formula	symmetry	system	functional	result
Au₄GaAl	P4/mmm	-	r²SCAN	mean Bader basin volume (Au) 20.3 Å³; mean Bader basin volume (Ga) 12.6 Å³; mean Bader basin volume (Al) 7.0 Å³
zinc gallium telluride	I4̄2m	evaluated at temperature T = 600 K	r²SCAN+rVV10	frequency below which heat is carried in 100 nm grains (50%) 42 cm-1; frequency below which heat is carried in 100 nm grains (90%) 79 cm-1
LuAgZn₂	R3̄m	lattice parameters set to LaAgZn₂ values	HISS+SOC	theoretical band gap 0.00 eV
BaGa₂SiS₆	P1	electrons	r²SCAN + spin-orbit coupling	highest power factor over relaxation time (300 K) 7.5 ×10¹⁰ W/(m K² s); highest power factor over relaxation time (600 K) 21 ×10¹⁰ W/(m K² s); highest power factor over relaxation time (900 K) 36 ×10¹⁰ W/(m K² s)
Cr2Rh3	I4/mmm	-	r²SCAN	mean Bader basin volume (Cr) 10.2 Å³; mean Bader basin volume (Rh) 15.8 Å³
CsCrP₂S₇	C2	-	r²SCAN	energy above hull 0.0 meV/atom; cohesive energy 3.62 eV/atom; density 2.72 g/cm³
NiAuAs4	P21/c	-	HSE06	theoretical band gap 0.00 eV
Ca2Mg2GeSi	P4mm	La on Ca's site, site 1a at 0 0 0, in the growth that favours it most	r²SCAN with HSE06 band edges	formation energy with Fermi level at valence band top (charge +1) -0.07 eV; formation energy with Fermi level at valence band top (charge 0) 0.41 eV